Calculated properties

1. Lu4SnN2S (space group P-6m2): HSE06 cell volume V 142.4 Å³, number of atoms in the cell 8, volume per atom 17.80 Å³
2. orthorhombic SiAs2 (space group Pbam): r2SCAN+rVV10 cell volume V (Z = 8) 558.5 Å³, volume per atom 23.27 Å³
3. RhV (space group P4/mmm): SCAN+rVV10 unit cell volume 26.34 Å³, number of formula units Z 1, volume per atom 13.17 Å³
4. Pd15P2 (space group R-3): r2SCAN cell volume V (hexagonal axes) 762.4 Å³, number of formula units Z 3
5. delafossite AlCuO2 (space group R-3m): AM05 unit cell volume (hexagonal axes, 12 atoms) 119.4 Å³
6. wurtzite CdSe: HSE06+D3 cell volume V (Z = 2) 110.9 Å³
7. InCu2BTeSe3 (space group P1): PET-MAD-S 1.6 (machine-learned potential) cell volume V (8 atoms) 174.5 Å³
8. AlCu5Ni6 (space group Immm): r2SCAN unit cell volume (24 atoms) 264.4 Å³
9. BiTlTe2 (space group R3m): LDA unit cell volume (hexagonal axes) 403.3 Å³, number of atoms in the cell 12
10. Co5Ir (space group P4/mmm): PBEsol unit cell volume 66.50 Å³, number of formula units Z 1
11. WSSe (space group R3m): GFN1-xTB (tight binding) (remark: doubtful: it relaxed to a cell whose proportions differ from the given one's by over 8%) unit cell volume (hexagonal axes) 157.8 Å³, number of atoms in the cell 9
12. BaGeTeO6 (space group P-6c2): r2SCAN+rVV10 conventional cell volume (18 atoms) 260.8 Å³, volume per atom 14.49 Å³
13. Al2AsP (space group R-3m): PBEsol unit-cell volume (hexagonal axes) 203.9 Å³, number of formula units Z 3
14. Cs7Fe3O8 (space group P1): r2SCAN+rVV10 volume of the unit cell 408.4 Å³, number of atoms in the cell 18, volume per atom 22.69 Å³
15. ordered Al0.5In0.5N (space group P4/mmm): PET-MAD-S 1.6 (machine-learned potential) unit cell volume 42.50 Å³, number of atoms in the cell 4
16. Hf2OsZn (space group P4/mmm): r2SCAN conventional cell volume (Z = 2) 138.6 Å³